Simulation summary

Q: What does PBE give for MnFe2Co in P4mm?
A: The unit cell volume is 45.79 Å³ and the number of formula units Z is 1.

Task: estimate the HSE06 result for Be2Zn3SSe4 in Imm2.
Answer: unit cell volume 398.4 Å³, number of formula units Z 2 and volume per atom 19.92 Å³

Q: What does r2SCAN give for Nb₂Co₃Ni₃ in Pmmm, #47?
A: The unit cell volume is 95.04 Å³ and the number of atoms in the cell is 8.

Task: estimate the PBEsol result for LaAsSb in P4/nmm, #129.
Answer: unit cell volume 157.5 Å³, number of atoms in the cell 6 and volume per atom 26.26 Å³

Q: What does r2SCAN give for Al₂RhSe₅ in C2/m, #12?
A: The unit cell volume (Z = 4) is 712.0 Å³.

Task: estimate the r2SCAN result for Ni2TiTe2 in Pnma.
Answer: unit cell volume 403.8 Å³ and number of formula units Z 4

Q: What does r2SCAN give for Ba2LaTaO6 in C2/m?
A: The unit cell volume is 323.8 Å³, the number of formula units Z is 2 and the volume per atom is 16.19 Å³.

Task: estimate the r2SCAN result for Rb2KScF6 in R3.
Answer: unit cell volume (hexagonal axes, 30 atoms) 569.7 Å³ and volume per atom 18.99 Å³

Task: estimate the HSE06 result for Ca5Al6O14 in Cmc21.
Answer: unit cell volume (100 atoms) 1276 Å³

Q: What does r2SCAN+rVV10 give for RbScZrO₄ in P2₁/m, #11?
A: The unit cell volume (Z = 2) is 235.2 Å³ and the volume per atom is 16.80 Å³.

Task: estimate the PBEsol result for NbRuCuAl in F4̄3m, #216.
Answer: unit cell volume (Z = 4) 227.5 Å³

Task: estimate the PBEsol result for Hf₄C₂AsS in P6̄m2, #187.
Answer: unit cell volume (Z = 1) 120.3 Å³

Q: What does PET-OMat-S (machine-learned potential) give for stannite Cu₂HgGeS₄ in I4̄2m, #121?
A: The unit cell volume is 326.7 Å³ and the number of formula units Z is 2.

Q: What does HISS give for TlGe₂Sb in I4̄2d, #122?
A: The unit cell volume is 467.8 Å³ and the number of atoms in the cell is 16.

Task: estimate the r2SCAN result for Fe₃(BO₃)₂ in Pnnm, #58.
Answer: unit cell volume 214.7 Å³ and number of atoms in the cell 22

Q: What does r2SCAN give for orthorhombic lanthanum yttrium oxide?
A: The unit cell volume (Z = 4) is 305.5 Å³ and the volume per atom is 15.28 Å³.